Li4Al2Ti5Nb4O25 (Cmc21) by r²SCAN → net moment 0.00 μB per formula unit
W$_2$NaO$_6$ (Immm, orthorhombic) by r2SCAN+U (remark: the magnetic order is undecided) → magnetic moment 0.26 μB per formula unit
gold hafnium nitride (AuHf3N2) (Cmcm, no. 63) by r²SCAN → net moment per formula unit 0.00 μB
ZnAl4 (R-3m) by r²SCAN → total magnetic moment per formula unit 0.00 μB
Ni$_2$Pd$_4$Fe$_8$CuMn (I4/mmm, tetragonal) by r²SCAN (remark: another spin order may be lower) → net moment 29.26 μB/formula unit
La$_2$GeTe (P4$_2$/mmc, tetragonal) by r2SCAN+rVV10 → total spin moment 0.00 μB/formula unit
SnCsSb (P6$_3$mc, hexagonal) by r²SCAN → magnetic moment 0.00 μB per formula unit
AcBO$_3$ (P2$_1$/m, monoclinic) by r2SCAN+rVV10 → net moment per formula unit 0.00 μB
CaPbN2 (R-3m) by r2SCAN+rVV10 → total spin moment 0.00 μB/formula unit
Co$_2$AsTe (P$\bar{6}$m2, hexagonal) by r²SCAN → magnetic moment 2.51 μB per formula unit
FeTaTe3 (P21/m) by r2SCAN+rVV10 → magnetic moment 0.00 μB/formula unit
IrLuSe$_3$ (Pnma, orthorhombic) by r²SCAN → magnetic moment per formula unit 0.00 μB